Simulation summary

When K4NaCe3Se8 [R-3m] is calculated with r²SCAN+rVV10, the ΔE_hull is 16 meV per atom, the E_coh is 4.26 eV/atom, the N(EF) is 0.92 per eV per atom, the unrenormalised electronic heat capacity coefficient is 34.9 mJ/(mol K²) and the ρ is 4.27 g/cc.

We ran r²SCAN+rVV10 on Th6RuTe2 [#189] and found that its ΔE_hull is 12 meV per atom, its E_coh is 6.25 eV/atom, its N(EF) is 1.02 per eV per atom, its unrenormalised electronic heat capacity coefficient is 21.69 mJ/(mol K²), its ρ is 11.33 g/cc and its ΔHf (incl. SOC) is -0.716 eV/atom.

We ran r²SCAN+rVV10 on In2Te5 (diindium pentatelluride) [#87] and found that its heat capacity Cv at 50 K is 95.9 J/(mol K), its heat capacity Cv at 100 K is 144.2 J/(mol K), its heat capacity Cv at 200 K is 165.9 J/(mol K), its heat capacity Cv at 298 K is 170.8 J/(mol K), its heat capacity Cv at 600 K is 173.6 J/(mol K) and its heat capacity Cv at 1000 K is 174.3 J/(mol K).

We ran r²SCAN+rVV10 on a-Se62Ge25In13 (remark: a learned potential made the glass) and found that its phonon entropy Sph (T = 300 K) is 4.87 k_B per atom and its zero-point energy per atom is 26.5 meV per atom.

We ran r²SCAN on Cs3Ag2YF9 [P-3m1] and found that its ΔE_hull is 11 meV per atom, its E_coh is 4.15 eV/atom, its N(EF) is 0.21 per eV per atom, its unrenormalised electronic heat capacity coefficient is 7.5 mJ/(mol K²) and its ρ is 5.17 g/cc.

When MgNiAs [#166] is calculated with r²SCAN, the ΔE_hull is 31 meV per atom, the E_coh is 3.57 eV/atom, the N(EF) is 0.44 per eV per atom, the unrenormalised electronic heat capacity coefficient is 3.12 mJ/(mol K²) and the ρ is 5.63 g/cc.

We ran PBEsol+DMFT on YRu2GeSi [#107] (+1% isotropic strain within the (001) plane) and found that its linear specific heat coefficient γ is 5.585 mJ/(mol K²).

We ran PBEsol+DMFT on VPt2S6 [#164] and found that its linear specific heat coefficient γ is 37.953 mJ/(mol K²).

We ran PBEsol+DMFT on AlB2-type niobium diboride (NbB2) [#191] (+3% shear, axes [11-20] and [0001]) and found that its linear specific heat coefficient γ is 2.556 mJ/(mol K²). In the lab, unstrained NbB2 (P6/mmm) shows a Sommerfeld coefficient of 2.331 mJ/(mol K²).

We ran GGA-PBEsol on In2SbBi [#115] and found that its lowest q = 0 optical phonon frequency ν_opt (minus sign if imaginary) is 26.69 cm^-1, its isotropically averaged linear thermal expansion coefficient (TEC) at 300 K is 4.424 ×10⁻⁶ K⁻¹, its Gruneisen gamma at 300 K is 0.465, its isobaric heat capacity Cp at T = 300 K is 97.44 J/(mol K) and its S at 298.15 K is 191.24 J/(mol K).

We ran r²SCAN on MnTi2Te4 [#12] and found that its ΔE_hull is 0.0 meV per atom, its E_coh is 3.88 eV/atom, its N(EF) is 0.24 per eV per atom, its unrenormalised electronic heat capacity coefficient is 3.92 mJ/(mol K²), its ρ is 6.15 g/cc and its ΔHf (incl. SOC) is -0.779 eV/atom.

We ran r²SCAN on Ta2V4C3As3 [#15] and found that its ΔE_hull is 30 meV per atom, its E_coh is 6.13 eV/atom, its N(EF) is 0.46 per eV per atom, its unrenormalised electronic heat capacity coefficient is 13.1 mJ/(mol K²), its ρ is 9.02 g/cc and its ΔHf (incl. SOC) is -0.628 eV/atom.

We ran r²SCAN on La2MgAg4In3 [P-4m2] and found that its ΔE_hull is 71 meV per atom, its E_coh is 3.18 eV/atom, its N(EF) is 0.67 per eV per atom, its unrenormalised electronic heat capacity coefficient is 15.8 mJ/(mol K²) and its ρ is 7.33 g/cc.

When TiAuZn2 [F-43m] is calculated with r²SCAN, the ΔE_hull is 46 meV per atom, the E_coh is 3.04 eV/atom, the N(EF) is 0.47 per eV per atom, the unrenormalised electronic heat capacity coefficient is 4.40 mJ/(mol K²), the ρ is 10.16 g/cc and the ΔHf (incl. SOC) is -0.300 eV/atom.

When CaZr2Ni2 [I4/mmm] is calculated with PBEsol+DMFT, the linear specific heat coefficient γ is 6.110 mJ/(mol K²).

When cubic Laves phase TiCr2 is calculated with r²SCAN, the heat capacity Cv at 50 K is 6.0 J/(mol K), the heat capacity Cv at 100 K is 29.7 J/(mol K), the heat capacity Cv at 200 K is 57.3 J/(mol K), the heat capacity Cv at 298 K is 66.0 J/(mol K), the heat capacity Cv at 600 K is 72.6 J/(mol K) and the heat capacity Cv at 1000 K is 74.1 J/(mol K).

We ran PBEsol+DMFT on NbRh [#65] and found that its linear specific heat coefficient γ is 5.142 mJ/(mol K²).

When PrFeSi2 [#63] is calculated with r²SCAN, the ΔE_hull is 0.0 meV per atom, the N(EF) is 0.38 per eV per atom, the unrenormalised electronic heat capacity coefficient is 3.60 mJ/(mol K²), the ρ is 5.81 g/cc and the M_tot (excl. 4f) is 0.00 μB per formula unit.

When TaW2B [#63] is calculated with r²SCAN, harmonic, the r2SCAN upper-to-lower edge frequency ratio of the lowest phonon band gap (1 if no gap) is 2.18, the zero-point energy (r2SCAN) is 50.8 meV per atom and the S_vib(298 K, r2SCAN) is 101.2 J/(mol K).

We ran r²SCAN on SrPt6Ga12 [#166] and found that its ΔE_hull is 55 meV per atom, its E_coh is 4.31 eV/atom, its N(EF) is 0.16 per eV per atom, its unrenormalised electronic heat capacity coefficient is 7.4 mJ/(mol K²), its ρ is 10.61 g/cc and its ΔHf (incl. SOC) is -0.612 eV/atom.

We ran PET-MAD, harmonic, on a structure that the potential relaxed and DFT didn't on Al2WO5 [#14] and found that its upper-to-lower edge frequency ratio of the lowest phonon band gap (machine-learning potential, 1 if no gap) is 1, its ZPE (MLIP) is 82.0 meV per atom and its S_vib (298 K, MLIP) is 108.0 J/(mol K).

We ran r²SCAN on SrMg4 [#87] and found that its ΔE_hull is 85 meV per atom, its E_coh is 1.72 eV/atom, its N(EF) is 0.42 per eV per atom, its unrenormalised electronic heat capacity coefficient is 4.95 mJ/(mol K²) and its ρ is 2.19 g/cc.

We ran r²SCAN on MgTiZn2 [#123] and found that its ΔE_hull is 59 meV per atom, its E_coh is 2.49 eV/atom, its N(EF) is 0.47 per eV per atom, its unrenormalised electronic heat capacity coefficient is 4.40 mJ/(mol K²) and its ρ is 5.28 g/cc.

We ran r²SCAN+rVV10 on ordered Hg0.5Zn0.5Te [#31] and found that its heat capacity Cv at 50 K is 25.8 J/(mol K), its heat capacity Cv at 100 K is 40.2 J/(mol K), its heat capacity Cv at 200 K is 47.0 J/(mol K), its heat capacity Cv at 298 K is 48.6 J/(mol K), its heat capacity Cv at 600 K is 49.6 J/(mol K) and its heat capacity Cv at 1000 K is 49.8 J/(mol K).